Simulation summary

## Ir-Sn compound IrSn4 (Ccce, no. 68), +2% [001] uniaxial strain
PBEsol results
applied uniaxial stress (σ > 0 for tension): 2.054 GPa